Calculated properties

O on the S site (O_S) (site 1 of 2) in Sc6Ge2PS3 (space group P-1) (site fraction 1/9) was studied in HSE06 (remark: doubtful: it includes the strain energy of another functional's geometry), where its substitutional energy equals -0.21 eV. Within SevenNet-0 (machine-learned potential), La2YSc (space group R3m) is found to have an average volume per atom of 33.0 Å³ per atom. Within Eliashberg theory (on r2SCAN's linear response, with PBEsol's spin-orbit correction), La3Bi2Se (space group P-3m1) is found to have a Sommerfeld coefficient γ (r2SCAN, SOC-corrected where applicable) of 7.15 mJ/(mol K²), an anisotropic Eliashberg T_c (r2SCAN, with any spin-orbit correction) of 0.0 K, a λ of 0.29, a r2SCAN-based isotropic Migdal–Eliashberg critical temperature corrected for spin-orbit interaction where applicable of 0.0 K, a λ_ep⟨(ħω)²⟩ in r²SCAN, including any correction for spin–orbit coupling of 43 meV² and an electron-phonon-coupling-weighted log-average phonon energy of 11.2 meV. Within r2SCAN, LaNb2Ge2 (space group I4/mmm) is found to have a real part of the dielectric constant at a wavelength of 633 nm of 5.2 and an imaginary part of the dielectric constant at a wavelength of 633 nm of 25. the 1L arsenene/NiSi2(110) interface was studied in r2SCAN+rVV10, where its unrelaxed work of separation W_sep equals 0.624 J/m2, its interlayer spacing at the contact equals 2.494 Å, its WF of the contact equals 4.820 eV and its vacuum level (VL) shift due to the added sheet equals -0.518 eV. MgHgGa2Al2S6Se2 (space group P1) was studied in PET-OMat-S (machine-learned potential), where its heat of formation equals -0.84 eV/atom. Within r2SCAN, Ta8W (space group P-31m) is found to have a magnetization M of 0.00 μ_B/atom. Within r2SCAN, Cu2Mg(PO4)2 (space group C2) is found to have an effective mass of electrons along the crystallographic b axis of 23 m0 and an electron mass 3° off the a-axis of 47 m0. LaCuZnP2 (space group P3m1) (temperature: 900, bands: hse06, carriers: electrons, doping: 19) was studied in AMSET without the carriers' screening of phonons (r2SCAN's bands fitted to HSE06's, with spin-orbit coupling), where its Seebeck coefficient calculated with AMSET at 900 K and an electron concentration of 10¹⁹ cm⁻³ equals -294 μV K⁻¹, its n-type PF_max at 900 K calculated with AMSET equals 36.8 μW/(cm K²), its peak n-type thermoelectric power factor S²σ at 900 K along the most favorable axis, from AMSET equals 45.8 μW/(cm K²), its AMSET peak σS² along the most favourable axis divided by σS² along the least favourable axis at equal n-type doping and 900 K equals 3.4 and its peak dimensionless figure of merit for electron carriers at 900 K with an assumed phonon thermal conductivity κ_ph equals 1.38. K2AgYbCl6 (space group R-3m) was studied in HSE06, where its largest magnitude of the magnetisation integrated over one Yb-centred atomic sphere equals 0.98 μB. Within B3LYP, Ti2SiO6 (space group P-31m) is found to have an optical permittivity ε_opt of 5.53, a lowest zone-center optical phonon frequency of -137 1/cm and an ω_max(Γ) with LO–TO splitting of 815 1/cm. HfTiAs (space group I4/mmm) was studied in r2SCAN, where its intraband plasma frequency equals 3.75 eV, its √⟨v_F²⟩ equals 4.63 ×10⁵ m/s, its ρ·λ equals 16.8 ×10⁻¹⁶ Ω m², its lowest Drude plasma frequency equals 2.13 eV, its largest principal value of ω_p equals 4.34 eV and its figure of merit ρλ along the optimal transport axis equals 12.7 ×10⁻¹⁶ Ω m². Within r2SCAN+U and HSE06, RbFe(HPO3)2 (space group P63mc) is found to have a highest thickness-shear piezoelectric coupling K² of 2.6 %, a maximum e_31,f of a clamped film of 0.14 C m⁻² and a maximum harvesting FOM (e_31,f)²/(ε_0ε_r) of 0.42 GPa. Hf6O11S (space group P21/c) was studied in HSE06, where its computed smallest direct gap equals 3.28 eV. Within a dielectric-dependent hybrid+SOC, the LaScO3–SrZrO3 heterointerface on a (001) LaScO3 substrate (remark: this method failed a lab check: barrier for electrons) is found to have a conduction band offset ΔE_c (positive if lower in LaScO3) of -0.803 eV. V3RuTe6 (space group R-3) was studied in PET-OMat-S (machine-learned potential) (remark: not the ground state), where its heat of formation equals -0.24 eV/atom.